DFT results

Compound & Space group & Functional & Magnetic moment per formula unit [μB] \\
\hline
GdHg & Pm-3m, #221 & DFT-PBE & 7.4 \\